Calculated properties

Task: estimate the r2SCAN+U+rVV10 result for Cs2VI2Cl4 in Immm.
Answer: m_e* (DOS) 1.5 m₀, 300 K effective density of conduction-band states N_C 4.5e+19 cm⁻³, splitting between the lowest CB and the next like-spin CB 0.19 eV, absolute energy difference between the majority- and minority-spin conduction band edges 0.93 eV, m_h* 1.6 m₀ and m*_DOS,h 2.2 m₀

Task: estimate the r²SCAN result for Be2Zn3STe4 in R3m.
Answer: mean atomic volume 24.6 Å3/atom

Q: What does r2SCAN+rVV10 with HSE06 band edges give for S_i in RbPaS3 in Pm-3m, cubic (in the growth environment that most promotes this defect) (remark: further charges may be stable)?
A: The E_f(q = 0, E_F = E_VBM) is 0.15 eV, the E_f(q = -1, E_F = E_VBM) is 2.03 eV and the E_f(q = -2, E_F = E_VBM) is 3.34 eV.

Q: What does GGA-PBEsol give for MgAg2GeSe4 in I-42m?
A: The ΔH_f is -0.40 eV/atom.

Task: estimate the r²SCAN result for Ca3Hf2TiAs6 in C2/m, monoclinic.
Answer: unscreened free-carrier plasma energy ħω_p 2.24 eV, minimum unscreened plasma energy over polarizations 1.88 eV, energy of the lowest plasmon mode 16.89 eV, solar absorptivity of the opaque material 58 %, visible transmittance T_vis at a film thickness of 10 nm 44 % and bandwidth of hyperbolic dispersion 0.00 eV

Q: What does r²SCAN give for Nb3VMo8 in Immm, orthorhombic?
A: The ε_2 at 0.5 eV excluding the intraband (Drude) term is 49, the ε_2 at 0.75 eV excluding the intraband (Drude) term is 48, the ε_2 at 1 eV excluding the intraband (Drude) term is 44, the ε_2 at 1.25 eV excluding the intraband (Drude) term is 39, the ε_2 at 1.5 eV excluding the intraband (Drude) term is 32 and the ε_2 at 2 eV excluding the intraband (Drude) term is 27.

Task: estimate the HSE result for V3W2 in Fmmm, orthorhombic.
Answer: mean atomic volume 14.0 Å3/atom

Task: estimate the r²SCAN result for LiHgRhF6 in P-31c, trigonal.
Answer: main component V_zz of the EFG tensor at Li -0.019 ×10²¹ V/m², η_Q(Li) 0.00, abs(C_Q) for Li 0.018 MHz, maximum lithium nuclear quadrupole resonance (NQR) frequency 0.009 MHz, main component V_zz of the EFG tensor at Rh -0.90 ×10²¹ V/m² and η_Q(Rh) 0.00

Task: estimate the r2SCAN + spin-orbit coupling result for Mg4NCl5 in C2/m, monoclinic.
Answer: bandgap (r2SCAN, SOC included) 4.29 eV

Task: estimate the r²SCAN result for BaCo4Sn12 in Im-3, cubic.
Answer: Bader partial charge averaged over Ba sites 1.13 e, Bader partial charge averaged over Co sites -0.47 e and Bader partial charge averaged over Sn sites 0.06 e

Task: estimate the r2SCAN+rVV10 result for ZrTaV2Se6 in P1, triclinic.
Answer: maximum local magnetic moment 2.21 Bohr magnetons, net magnetization 0.00 T and energy change from FM to the most stable non-FM ordering -41 meV per magnetic atom

Task: estimate the r2SCAN + spin-orbit coupling result for HgZnS2 in I-42d (remark: The undoped crystal's own electrons and holes change the coefficient by 10 μV/K or more up to 10¹⁸ per cm³ at 900 K, and the second set's often at heavier doping and lower temperature too. Those values hang on the gap, and on giving electrons and holes the same relaxation time. r2SCAN usually makes a gap too narrow. HSE06 gives these bands a gap of 1.62 eV).
Answer: intrinsic S_aa(600 K) -575 μV/K, intrinsic S_aa(900 K) -363 μV/K, thermopower S (undoped, c direction, 600 K) -561 μV/K and thermopower S (undoped, c direction, 900 K) -352 μV/K

Q: What does r2SCAN+rVV10 give for I4/mmm NbPd3(112) covered by I4/mcm Mo5Si3(101)?
A: The interfacial work of separation is 4.21 J m-2, the shortest interfacial contact distance is 2.48 angstrom and the Φ(Mo5Si3) − Φ(NbPd3) is -0.443 eV.

Q: What does r²SCAN give for CaMg3Rh in P21/m, monoclinic?
A: The distance between the nearest magnesium and rhodium atoms is 2.63 angstrom and the distance between the nearest calcium and rhodium atoms is 2.93 angstrom.

Q: What does r²SCAN give for Sc2NiAl in Pmm2?
A: The distance between the nearest scandium and nickel atoms is 2.63 angstrom and the distance between the nearest scandium and aluminum atoms is 2.79 angstrom.

Task: estimate the r2SCAN+rVV10 result for C7H14ClNS2Sn in P-1, triclinic.
Answer: linear pressure coefficient of E_g -89.9 meV/GPa, computed hydrostatic deformation potential of the gap (dE_g/dlnV) 0.99 eV, computed logarithmic volume derivative of the minimum direct bandgap 0.99 eV and inverse volume compressibility 11.0 GPa

Task: estimate the HSE06+D3 result for C2H7N3O2 in P-1, triclinic (+1.2% (010) biaxial strain).
Answer: first-shell C bond distance (max.) 1.096 angstrom and strain along the (010) plane normal -0.939 %

Task: estimate the r²SCAN result for La2Ir9Al16 in Immm, orthorhombic.
Answer: main component V_zz of the EFG tensor at La -10.3 ×10²¹ V/m², η_Q(La) 0.33, abs(C_Q) for La 51.2 MHz and maximum lanthanum nuclear quadrupole resonance (NQR) frequency 10.8 MHz

Q: What does r²SCAN give for Ta3Ru4Ge in Pmmm, orthorhombic?
A: The unscreened free-carrier plasma energy ħω_p is 4.59 eV, the minimum unscreened plasma energy over polarizations is 2.74 eV, the energy of the lowest plasmon mode is 23.43 eV, the solar absorptivity of the opaque material is 44 %, the visible transmittance T_vis at a film thickness of 10 nm is 14 % and the bandwidth of hyperbolic dispersion is 0.00 eV.

Task: estimate the r²SCAN result for YFe5P3 in Pnma, orthorhombic.
Answer: elastic stiffness constant C11 193 GPa, elastic stiffness constant C12 117 GPa, elastic stiffness constant C13 47.7 GPa, elastic stiffness constant C22 215 GPa, elastic stiffness constant C23 99.5 GPa and elastic stiffness constant C33 229 GPa

Task: estimate the r²SCAN result for SrPtF6 in R-3, rhombohedral.
Answer: ΔH_f -2.60 eV/atom

Task: estimate the r²SCAN result for Zn4NiSe5 in P1, triclinic.
Answer: net magnetic moment μ 0.00 Bohr magnetons per atom

Q: What does r2SCAN+U+rVV10 give for Cs2WOCl5 in I4mm, tetragonal?
A: The separation of the two highest valence bands in the VBM spin channel is 0.70 eV.

Q: What does r²SCAN give for Co4Ir in Imma, orthorhombic?
A: The logarithmic volume derivative of the magnetic moment is 0.43 and the inverse volume compressibility is 244 GPa.